{"formula": "InAlAsP", "sg": "Cm", "xc": "DFT-r2SCAN", "mean distance from As to its 4 nearest neighbours [Å]": 2.534, "mean distance from P to its 4 nearest neighbours [Å]": 2.480}
{"formula": "In3GaPSbAs2", "sg": "Pm", "xc": "DFT-PBEsol", "mean distance from As to its 4 nearest neighbours [Å]": 2.586, "mean distance from Sb to its 4 nearest neighbours [Å]": 2.740}